Calculated properties

| Crystal | Space group | Method | Remark | Result |
|---|---|---|---|---|
| tetragonal Sc3ZnTl2 | P4/mmm | DFT-r2SCAN | - | crystal density 7.87 g cm⁻³; energy relative to competing phases 18 meV/atom; E_coh per atom 3.32 eV per atom; density of states at the Fermi energy 0.43 per eV per atom |
| ZrAlZn | I4mm | DFT-r2SCAN | - | crystal density 5.852 g cm⁻³; average nearest-neighbor distance ⟨dNN⟩ 2.762 Å; unit cell dimension a 3.064 Å; c lattice constant 11.10 Å; average Al-site bond length (13 nearest neighbors) 2.947 Å |
| tetragonal Cu3Zn2Ga | P4/mmm | DFT-PBEsol | - | crystal density 8.63 g cm⁻³; energy relative to competing phases 40 meV/atom; density of states at the Fermi energy 0.23 per eV per atom |
| cubic NiPtAl2 | Fm-3m | r2SCAN+rVV10 | - | crystal density 9.78 g cm⁻³; energy relative to competing phases 41 meV/atom; E_coh per atom 5.47 eV per atom; density of states at the Fermi energy 0.37 per eV per atom |
| rhombohedral Bi2NiTiO6 | R3 | r2SCAN+U | - | crystal density 8.26 g cm⁻³; energy relative to competing phases 27 meV/atom |
| SnGeAs2 | I-42d | DFT-r2SCAN | - | crystal density 5.53 g cm⁻³; energy relative to competing phases 228 meV/atom; E_coh per atom 3.04 eV per atom; density of states at the Fermi energy 0.21 per eV per atom |
| Ti2Co2SnTe | I-42d | r2SCAN+rVV10 | - | crystal density 7.66 g cm⁻³; energy relative to competing phases -20 meV/atom; E_coh per atom 4.86 eV per atom |
| Sn0.43Ge0.29In0.28O1.86 glass | - | r2SCAN+rVV10 | a learned potential made the glass | volumetric mass density 6.11 g cm⁻³ |
| trigonal Cd2AsI | P3m1 | r2SCAN+rVV10 | - | crystal density 5.36 g cm⁻³; energy relative to competing phases 73 meV/atom; E_coh per atom 2.09 eV per atom |
| rhombohedral ScCoH6 | R-3m | DFT-r2SCAN | - | crystal density 3.55 g cm⁻³; E_coh per atom 3.09 eV per atom |
| orthorhombic BaLaCuTeSe2 | Cmcm | r2SCAN+rVV10 | elastically unstable | crystal density 5.70 g cm⁻³ |
| cubic BiNiSe | P213 | r2SCAN+rVV10 | - | crystal density 9.69 g cm⁻³; energy relative to competing phases -1 meV/atom; E_coh per atom 3.64 eV per atom; density of states at the Fermi energy 0.46 per eV per atom |
| tetragonal BaYZr3Os2SnS | P4/nmm | DFT-r2SCAN | - | crystal density 7.85 g cm⁻³; energy relative to competing phases 33 meV/atom; E_coh per atom 6.10 eV per atom; density of states at the Fermi energy 0.50 per eV per atom |
| tetragonal Ba2Rh4InSb3 | P-4m2 | DFT-r2SCAN | - | crystal density 8.37 g cm⁻³ |
| Y2Cl3 | C2/m | DFT-r2SCAN | - | crystal density 3.58 g cm⁻³; energy relative to competing phases -56 meV/atom; E_coh per atom 4.60 eV per atom |
| hexagonal Sr2IrIn2As3 | P-6m2 | DFT-r2SCAN | - | crystal density 6.45 g cm⁻³; energy relative to competing phases 98 meV/atom; E_coh per atom 3.80 eV per atom; density of states at the Fermi energy 0.35 per eV per atom |
| orthorhombic Au3NbTe4 | Fmm2 | r2SCAN+rVV10 | - | crystal density 8.58 g cm⁻³; energy relative to competing phases 71 meV/atom; E_coh per atom 3.70 eV per atom |
| rhombohedral CaNdNi6 | R3m | DFT-r2SCAN | - | crystal density 7.70 g cm⁻³; energy relative to competing phases 8 meV/atom; density of states at the Fermi energy 0.76 per eV per atom |
| trigonal CaMgGaSiAs | P3m1 | DFT-r2SCAN | - | crystal density 3.57 g cm⁻³; E_coh per atom 3.51 eV per atom |
| orthorhombic Ag2AuCu5 | Amm2 | DFT-r2SCAN | - | crystal density 11.03 g cm⁻³; average nearest-neighbor distance ⟨dNN⟩ 2.638 Å |
| rhombohedral Ti4Mn4N | R-3m | DFT-r2SCAN | - | crystal density 5.81 g cm⁻³; E_coh per atom 4.59 eV per atom; density of states at the Fermi energy 0.71 per eV per atom |
| triclinic Sr2Cu(HSeO3)2(SeO3)2 | P-1 | r2SCAN+rVV10 | - | crystal density 4.27 g cm⁻³; energy relative to competing phases -12 meV/atom; E_coh per atom 4.24 eV per atom |
| triclinic C12H12ClCuN4O4S4 | P-1 | r2SCAN+rVV10 | - | crystal density 1.88 g cm⁻³ |
| tetragonal TiCd | P4/nmm | DFT-r2SCAN | elastically unstable | crystal density 7.08 g cm⁻³ |